DFT results

tetragonal Bi₂SnO₄ (P4₂/mbc) by r2SCAN+rVV10 => cell volume 458.4 Å³, number of atoms in the cell 28, volume per atom 16.37 Å³
CsCl-type cobalt monosilicide by PBEsol => conventional cell volume (Z = 1) 20.88 Å³, volume per atom 10.44 Å³
rhombohedral InGa₂AlAs₄ (R3m) by MACE-MPA-0 (machine-learned potential) => unit cell volume (hexagonal axes) 1201 Å³, number of formula units Z 6, volume per atom 25.03 Å³
monoclinic RbKCu₄Cl₄I₂ (Pm) by r2SCAN => conventional cell volume 315.5 Å³, number of formula units Z 1, volume per atom 26.30 Å³
monoclinic Au₂Ga₂Se₃S (Pm) by r2SCAN+D3(BJ) => volume of the conventional unit cell (8 atoms) 193.4 Å³, volume per atom 24.17 Å³
Ni3InSi2 (P6/mmm) by MACE-MPA-0 (machine-learned potential) => unit cell volume 85.69 Å³, number of formula units Z 1
orthorhombic Ni₄AuCuSn₂ (Amm2) by PBEsol => unit cell volume 217.7 Å³, number of formula units Z 2, volume per atom 13.61 Å³
scheelite lanthanum niobate by HSE06 => unit-cell volume (24 atoms) 338.4 Å³
triclinic C₁₀H₁₂As₂O₈S₂ (P-1) by HSE06+D3(BJ) (remark: doubtful: the cell isn't fully relaxed) => unit cell volume 357.3 Å³, number of atoms in the cell 34
orthorhombic Ti₄InN (Cmcm) by r2SCAN => unit-cell volume (24 atoms) 366.5 Å³
tetragonal Ta₃Si (I-4) by PBEsol => cell volume V (32 atoms) 530.2 Å³, volume per atom 16.57 Å³
trigonal GaAl₂Sb₂As (P3m1) by optB88-vdW => cell volume V 171.4 Å³, number of atoms in the cell 6
CsRbLi2BrCl3 (Cm) by PBEsol => unit cell volume 459.1 Å³, number of formula units Z 2
Y6ScGaN8 (P2/m) by PBEsol => cell volume V 213.4 Å³, number of atoms in the cell 16
GeSi5C6 (Cm) by PET-OMAD-S+D3(BJ) (machine-learned potential) => volume of the conventional unit cell (24 atoms) 249.8 Å³
orthorhombic SrInSn (Pnma) by PBEsol => unit cell volume 353.2 Å³, number of formula units Z 4
trigonal HgZn₃S₄ (P3m1) by PET-MAD-S 1.6+D3(BJ) (machine-learned potential) => unit-cell volume (8 atoms) 165.9 Å³
orthorhombic gallium(II) sulfide (GaS) (Cmcm) by PET-OMat-S+D3(BJ) (machine-learned potential) => unit-cell volume (16 atoms) 343.4 Å³
monoclinic Cs₃Bi₂ScS₆ (C2/m) by r2SCAN+rVV10 => unit cell volume 685.7 Å³, number of atoms in the cell 24, volume per atom 28.57 Å³
tetragonal TiTaSb (I4/mmm) by r2SCAN => unit cell volume 233.3 Å³, number of formula units Z 4
Mg2HgO3 (C2/c) by r2SCAN => volume of the conventional unit cell (24 atoms) 268.5 Å³
monoclinic ScAlSe₃ (C2/m) by r2SCAN => volume of the unit cell (20 atoms) 489.0 Å³, volume per atom 24.45 Å³
monoclinic Ti₆Si₂BC (C2/m) by r2SCAN => cell volume V (Z = 2) 277.8 Å³
HfZr2In (P4/mmm) by OFR2 => volume of the unit cell (4 atoms) 85.97 Å³
orthorhombic TaO(AsO₄) (Pnma) by r2SCAN => volume of the conventional unit cell 441.6 Å³, number of formula units Z 4
tetragonal SrNiSi (P4/nmm) by PBEsol => unit-cell volume (Z = 2) 134.5 Å³
EuGe2-type CaSi2 (P-3m1) by r2SCAN => unit cell volume (Z = 1) 64.17 Å³
monoclinic Ga₂AlB₃ (P2₁/m) by r2SCAN => volume of the conventional unit cell 281.0 Å³, number of formula units Z 4
monoclinic Nb₂Zr₄B₃C (C2) by r2SCAN+SOC => unit cell volume 314.7 Å³, number of formula units Z 2, volume per atom 15.74 Å³
rhombohedral Hf₂Zr₂N₃ (R3m) by PET-MAD-S 1.6 (machine-learned potential) => unit cell volume (hexagonal axes) 285.3 Å³, number of formula units Z 3
CuPt-ordered InGaSb₂ by LDA => conventional cell volume (hexagonal axes) 364.5 Å³, number of formula units Z 3
trigonal NaMgCuF₆ (P312) by HSE06 => unit cell volume 113.1 Å³, number of atoms in the cell 9